Calculated properties

SnGeTeS [R3m] by r2SCAN+rVV10 => unit-cell volume (hexagonal axes, 12 atoms) 315.1 Å³, volume per atom 26.26 Å³
orthorhombic Ba5Sb4 [Cmce] by r2SCAN+rVV10 => cell volume (36 atoms) 1466 Å³
tetragonal potassium hexafluorotantalate [P4_2/mcm] by PET-MAD-S 1.6 (machine-learned potential) => volume of the unit cell 266.1 Å³, number of formula units Z 2, volume per atom 16.63 Å³
orthorhombic Ba2GePdSi2 [Fmmm] by r2SCAN+rVV10 => volume of the conventional unit cell (48 atoms) 1241 Å³, volume per atom 25.85 Å³
tetragonal Ag3Mn [P4/nmm] by r2SCAN => unit-cell volume (8 atoms) 134.2 Å³
SnSi3 [P3m1] by GFN1-xTB (tight binding) => unit cell volume 96.49 Å³, number of formula units Z 1
orthorhombic Br3CdTl [Pnma] by PBEsol => cell volume (Z = 4) 582.0 Å³
orthorhombic titanium carbide [Cmmm] by PBEsol => volume of the unit cell 40.94 Å³, number of formula units Z 2
In2GaAlSe6 [P-6m2] by PBEsol => unit cell volume (10 atoms) 242.8 Å³, volume per atom 24.28 Å³
tetragonal ordered InSb0.5As0.5 [P-4m2] by SevenNet-l3i5 (machine-learned potential) => unit cell volume 131.9 Å³, number of atoms in the cell 4, volume per atom 32.98 Å³
NaCl-type silver iodide by HSE06 => unit cell volume (8 atoms) 233.4 Å³
trigonal As2GeSi [P3m1] by r2SCAN+rVV10 => unit cell volume 93.88 Å³, number of formula units Z 1